the zinc scandium selenide ZnSc$_2$Se$_4$ (space group Pnma) was studied in r2SCAN+rVV10, where its E$_f$ equals -1.61 eV per atom.